| Crystal | Space group | System | Method | Remark | Result |
|---|---|---|---|---|---|
| Y₂RuCo₃ | R3̄m | fixed Sc₂RuCo₃ cell | HSE06 hybrid DFT | doubtful | lowest optical phonon at the zone centre (negative if imaginary) 146.6 cm⁻¹ |
| ScAl₅N₆ | P4̄m2 | - | PET-MAD-S 1.6 (machine-learned potential) | - | lowest optical phonon at the zone centre (negative if imaginary) 130.6 cm⁻¹; mean lattice thermal conductivity at 300 K 114.5 W/(m K); lattice thermal conductivity across the c axis at 300 K 142.4 W/(m K); lattice thermal conductivity along the c axis at 300 K 58.62 W/(m K); mean lattice thermal conductivity at 300 K with a single isotope of each element 114.6 W/(m K) |